Calculated properties

* rhombohedral BaMn2P2O8 [R-3, rhombohedral]: r²SCAN+U shear modulus 41.5 GPa, Young's modulus 104 GPa, Poisson ratio 0.26, density 4.41 g/cm³, hydrostatic bulk modulus 61.7 GPa, universal anisotropy index 0.98
* triclinic Bi2S6O21 [P-1, triclinic], substitutional Sn impurity at the Bi site, 2i position, fractional coordinates 0.09, 0.09, 0.27: r²SCAN+rVV10 with HSE06 band edges zero phonon line (electron capture at charge 0) 3.73 eV, relaxation energy (electron capture at charge 0) 1.38 eV, mean phonon energy (electron capture at charge 0) 75 meV, classical barrier to nonradiative capture (electron capture at charge 0) 1.00 eV, emission peak if radiative (electron capture at charge 0) 2.35 eV, emission width at 300 K (electron capture at charge 0) 0.80 eV